Calculated properties

HSE06 run on AgAl2S4 in P-42m finished: unit-cell volume (7 atoms) = 155.3 Å³
CHGNet 0.3.0+D3(BJ) (machine-learned potential) run on LiBiV4O12 in P-1 finished: volume of the conventional unit cell = 213.5 Å³, number of atoms in the cell = 18, volume per atom = 11.86 Å³
HSE06 run on RbBrF2 in P63/mmc finished: unit-cell volume (8 atoms) = 223.6 Å³
r2SCAN run on TbMo6As2S6 in R-3 finished: unit cell volume (hexagonal axes) = 839.2 Å³, number of formula units Z = 3
MACE-MPA-0 (machine-learned potential) run on Ca2HfZrO6 in P4/mmm finished: volume of the unit cell = 141.1 Å³, number of atoms in the cell = 10
PBE run on MgCr2O7 in P42/m finished: conventional cell volume (Z = 2) = 643.6 Å³, volume per atom = 32.18 Å³
r²SCAN+D3(BJ)+SOC run on Cs2Sr2AsBi in P4mm finished: unit cell volume (Z = 1) = 268.5 Å³
r2SCAN run on Ta4Pt2C in Fd-3m finished: unit cell volume = 1729 Å³, number of atoms in the cell = 112, volume per atom = 15.44 Å³
LDA run on InAl2BP4 in Amm2 finished: cell volume = 300.4 Å³, number of formula units Z = 2
PBE run on TaNb2C3 in Amm2 finished: unit-cell volume = 139.5 Å³, number of formula units Z = 2
r2SCAN run on Zn3Ti2O7 in Cmc21 finished: cell volume (48 atoms) = 488.6 Å³
HSEsol run on Ba5Ta4S15 in P63/mmc finished: cell volume = 1137 Å³, number of formula units Z = 2, volume per atom = 23.68 Å³
PBEsol run on Pb4S2SeTe in R3m finished: unit cell volume (hexagonal axes) = 675.2 Å³, number of formula units Z = 3, volume per atom = 28.13 Å³
PET-MAD-S 1.6 (machine-learned potential) run on fcc K finished: unit cell volume = 306.7 Å³, number of atoms in the cell = 4
SOGGA11 run on Ba2IrZnSe6 in Fm-3m finished: unit cell volume (40 atoms) = 1012 Å³, volume per atom = 25.31 Å³
SevenNet-l3i5 (machine-learned potential) run on RuNiSi2 in P4/mmm finished: cell volume V (Z = 1) = 48.29 Å³